First-principles data

Na2MgSiS4 (space group No. 121) was studied in MACE-MPA-0 (machine-learned potential), where its wavenumber of the lowest-lying optical phonon at the Brillouin zone centre (negative if imaginary) equals 54.64 cm-1.

TiPdGe (space group No. 189) was studied in rev-vdW-DF2, where its wavenumber of the lowest-lying optical phonon at the Brillouin zone centre (negative if imaginary) equals 68.50 cm-1.

Within PET-OMAD-S (machine-learned potential), Be3CdTe4 (space group P-43m) is found to have a wavenumber of the lowest-lying optical phonon at the Brillouin zone centre (negative if imaginary) of 64.41 cm-1.

Within PET-OMat-S (machine-learned potential), MgMnCo4Au2N2 (space group No. 139) is found to have a wavenumber of the lowest-lying optical phonon at the Brillouin zone centre (negative if imaginary) of 54.94 cm-1.

BaVSbO6 (space group No. 149) was studied in r2SCAN+D3(BJ), where its wavenumber of the lowest-lying optical phonon at the Brillouin zone centre (negative if imaginary) equals 45.16 cm-1, its average ε∞ equals 4.328 and its long-wavelength refractive index n∞ averaged over polarisation directions equals 2.080.

wurtzite BP (space group P63mc) (+2.25% biaxial strain in the (11-20) plane) was studied in PET-OMAD-S (machine-learned potential), where its wavenumber of the lowest-lying optical phonon at the Brillouin zone centre (negative if imaginary) equals 196.1 cm-1.

Within PET-OMat-S (machine-learned potential), CaCoGeSi2 (space group No. 107) is found to have a wavenumber of the lowest-lying optical phonon at the Brillouin zone centre (negative if imaginary) of 114.5 cm-1.

Within GFN1-xTB (tight binding), ordered Si0.5Sn0.25Ge0.25 (space group No. 9) (-1% uniaxial strain along [001]) is found to have a wavenumber of the lowest-lying optical phonon at the Brillouin zone centre (negative if imaginary) of 40.91 cm-1.

Within rVV10, NbW2S4Te2 (space group Cm) (at 1.5 GPa) is found to have a wavenumber of the lowest-lying optical phonon at the Brillouin zone centre (negative if imaginary) of 76.41 cm-1.

B8 magnesium telluride (+0.5% biaxial strain in the (0001) plane) was studied in AM05, where its wavenumber of the lowest-lying optical phonon at the Brillouin zone centre (negative if imaginary) equals 93.11 cm-1, its average ε∞ equals 9.039, its long-wavelength refractive index n∞ averaged over polarisation directions equals 3.006 and its optical anisotropy Δn (ne − no) equals 0.022.

Within SevenNet-0 (machine-learned potential), K6AgAuO2 (space group No. 187) is found to have a wavenumber of the lowest-lying optical phonon at the Brillouin zone centre (negative if imaginary) of 11.09 cm-1.

Within SevenNet-0 (machine-learned potential), Cu2TiSeTe2 (space group Cmc21) is found to have a wavenumber of the lowest-lying optical phonon at the Brillouin zone centre (negative if imaginary) of 43.77 cm-1.